First-principles data

Q: What does r²SCAN+rVV10 give for matlockite-type CeOBr?
A: The conventional cell volume is 124.0 Å³, the number of formula units Z is 2 and the volume per atom is 20.66 Å³.

Task: estimate the rev-vdW-DF2 result for B₂NAs (space group P3m1, trigonal).
Answer: cell volume V 96.89 Å³ and number of atoms in the cell 8